DFT results

At the r2SCAN level, Fe2Pt in I4_1/amd shows an average energy of a set of vacancies of 1.50 eV. According to r2SCAN, AgSb2O6 in C2/m has a Bader partial charge averaged over Ag sites of 1.16 e, a Bader partial charge averaged over Sb sites of 3.04 e and a Bader partial charge averaged over O sites of -1.21 e. According to HSE06, with r2SCAN's spin-orbit correction, NaTl3Th2Te6 in C2/m (wavelength: 380, thickness: 500, diameter: 5, bias: 0, gap: HSE06, bands: semilocal) has a calculated photodiode band gap of 1.48 eV. According to r2SCAN, YAgZnTe3 in R3m has a G of 19 GPa and a Young's modulus of elasticity of 50 GPa. At the r2SCAN level, Y2RuIn in P4/mmm shows an interband ε_2 averaged over 800–2500 nm of 24. At the r2SCAN level, Sr(IO3)2·H2O in C2/c shows a VB1–VB2 splitting of 0.14 eV. According to r2SCAN+rVV10, C3H15Cl3MnNO3P in P2_1 has an effective mass of electrons at an angle of 4° to the normal of the (100) plane of 4.5 mₑ, an electron effective mass in a direction tilted 4 degrees from the c axis of 5.5 mₑ and an electron effective mass along b of 6.7 mₑ. At the r2SCAN level, Mg4Ga5Sn in P4/mmm shows a Ga 4s electron count per atom (filled states) of 1.5, a band center ε_4s − E_F of occupied Ga states of -5.79 eV, a Ga 4p electron count per atom (filled states) of 2.6, a band center ε_4p − E_F of occupied Ga states of -3.18 eV, a Sn 5s electron count per atom (filled states) of 1.5 and a band center ε_5s − E_F of occupied Sn states of -6.47 eV. According to r2SCAN+rVV10, the point defect V_Cd^× in ordered Hg0.25Cd0.75Se in P-43m (Cd-rich) has a change in net magnetic moment of 0.0 μ_B. At the r2SCAN level, HfZr2Pd4As4 in Pm shows a stiffness matrix element C44 of 57.5 GPa, a stiffness matrix element C55 of 50.4 GPa, a stiffness matrix element C66 of 72.4 GPa, a stiffness matrix element C15 of 4.7 GPa, a stiffness matrix element C25 of -0.7 GPa and a stiffness matrix element C35 of 7.5 GPa. At the TASK level, the point defect V_O^× (site 3 of 3) in La2NiPtO6 in P2_1/c (40-atom cell) shows a net μ_spin per cell of 7.999 μ_B and a max. atomic spin moment m_s of 1.626 μ_B. At the r2SCAN level, SrMgZnIn2 in I-4m2 shows a g(E_F) of 0.44 per eV per atom.